Calculated properties

1. PtCo7 (P-6m2): EAM (force field) volume of the unit cell 91.06 Å³, number of formula units Z 1
2. AgIn2 (P63/mmc, hexagonal): r²SCAN volume of the unit cell (Z = 2) 135.2 Å³
3. SrMg2Si2 (P21/m, monoclinic): r²SCAN volume of the unit cell (10 atoms) 228.7 Å³, volume per atom 22.87 Å³
4. GaAlSe3 (C2/m, monoclinic): MACE-MPA-0+D3(BJ) (machine-learned potential) volume of the unit cell 483.7 Å³, number of atoms in the cell 20, volume per atom 24.18 Å³